Computed values

r²SCAN gives Ti₃NiPt₂ (Cmmm) a C44 of 101 GPa, a C55 of 106 GPa and a C66 of 120 GPa.
HSE06 with spin–orbit coupling predicts that holes in PbZr₃O₇ (P2₁/m) has a maximum S²σ/τ at 300 K of 9.4 ×10¹⁰ W/(m K² s), a maximum S²σ/τ at 600 K of 14 ×10¹⁰ W/(m K² s) and a maximum S²σ/τ at 900 K of 16 ×10¹⁰ W/(m K² s).